First-principles data

InPtZnZr (F-43m) by r²SCAN → ω_p 5.02 eV, RMS Fermi velocity 7.13 ×10⁵ m/s, product of resistivity and mean free path 14.1 ×10⁻¹⁶ Ω m²
C14 Os2Y by r²SCAN → ω_p 4.00 eV, RMS Fermi velocity 3.25 ×10⁵ m/s, product of resistivity and mean free path 10.7 ×10⁻¹⁶ Ω m², plasma frequency along the direction where it is lowest 3.72 eV, maximum plasma frequency 4.52 eV, resistivity × MFP along the best axis 8.27 ×10⁻¹⁶ Ω m²
CuSc2Zn16 (R3m) by r²SCAN → ω_p 3.87 eV, RMS Fermi velocity 5.49 ×10⁵ m/s, product of resistivity and mean free path 19.7 ×10⁻¹⁶ Ω m², plasma frequency along the direction where it is lowest 3.83 eV, maximum plasma frequency 3.89 eV, resistivity × MFP along the best axis 19.2 ×10⁻¹⁶ Ω m²
Au3Sb2 (P-3m1) by r²SCAN → ω_p 6.74 eV, RMS Fermi velocity 9.12 ×10⁵ m/s, product of resistivity and mean free path 10.3 ×10⁻¹⁶ Ω m², plasma frequency along the direction where it is lowest 6.03 eV, maximum plasma frequency 7.08 eV, resistivity × MFP along the best axis 9.58 ×10⁻¹⁶ Ω m²
Ca2Ni9Sc (R-3m) by r²SCAN → ω_p 3.17 eV, RMS Fermi velocity 2.88 ×10⁵ m/s, product of resistivity and mean free path 15.3 ×10⁻¹⁶ Ω m², plasma frequency along the direction where it is lowest 2.78 eV, maximum plasma frequency 3.36 eV, resistivity × MFP along the best axis 14.0 ×10⁻¹⁶ Ω m²
CNiTa3 (Cmcm) by r²SCAN → ω_p 3.49 eV, RMS Fermi velocity 3.02 ×10⁵ m/s, product of resistivity and mean free path 13.5 ×10⁻¹⁶ Ω m², plasma frequency along the direction where it is lowest 2.69 eV, maximum plasma frequency 4.60 eV, resistivity × MFP along the best axis 8.05 ×10⁻¹⁶ Ω m²
P2Rh3Y (C2/m) by r²SCAN → ω_p 2.24 eV, RMS Fermi velocity 3.36 ×10⁵ m/s, product of resistivity and mean free path 35.6 ×10⁻¹⁶ Ω m², plasma frequency along the direction where it is lowest 1.20 eV, maximum plasma frequency 2.66 eV, resistivity × MFP along the best axis 25.9 ×10⁻¹⁶ Ω m²
Ba3O9TcY2 (P-3m1) by r²SCAN → ω_p 0.29 eV, RMS Fermi velocity 0.76 ×10⁵ m/s, product of resistivity and mean free path 480 ×10⁻¹⁶ Ω m², plasma frequency along the direction where it is lowest 0.18 eV, maximum plasma frequency 0.34 eV, resistivity × MFP along the best axis 385 ×10⁻¹⁶ Ω m²
ZnInSnSe4 (Imma) by r2SCAN+rVV10 → ω_p 2.66 eV, RMS Fermi velocity 4.95 ×10⁵ m/s, product of resistivity and mean free path 35.4 ×10⁻¹⁶ Ω m², plasma frequency along the direction where it is lowest 2.37 eV, maximum plasma frequency 3.07 eV, resistivity × MFP along the best axis 27.5 ×10⁻¹⁶ Ω m²
MnAu7 (I4/mmm) by r²SCAN → ω_p 7.21 eV, RMS Fermi velocity 11.3 ×10⁵ m/s, product of resistivity and mean free path 11.2 ×10⁻¹⁶ Ω m², plasma frequency along the direction where it is lowest 6.82 eV, maximum plasma frequency 7.39 eV, resistivity × MFP along the best axis 10.6 ×10⁻¹⁶ Ω m²
NiPdY2 (Pmc21) by r²SCAN → ω_p 3.61 eV, RMS Fermi velocity 3.81 ×10⁵ m/s, product of resistivity and mean free path 15.2 ×10⁻¹⁶ Ω m², plasma frequency along the direction where it is lowest 2.89 eV, maximum plasma frequency 4.05 eV, resistivity × MFP along the best axis 12.7 ×10⁻¹⁶ Ω m²
GaMgPt4Sc2 (P4/mmm) by r²SCAN → ω_p 5.99 eV, RMS Fermi velocity 7.94 ×10⁵ m/s, product of resistivity and mean free path 11.5 ×10⁻¹⁶ Ω m², plasma frequency along the direction where it is lowest 2.11 eV, maximum plasma frequency 7.19 eV, resistivity × MFP along the best axis 8.08 ×10⁻¹⁶ Ω m²